DFT results

NbRuPtCu [P4mm]
functional: r2SCAN
formation energy per atom: -0.4 eV atom⁻¹

La$_2$AuTl [P4/mmm]
functional: r2SCAN
formation energy per atom: -0.7 eV atom⁻¹